DFT results

DFT-PBEsol predicts that wulfenite (MoO4Pb) [I41/a] has a conventional cell volume (24 atoms) of 350.7 Å³.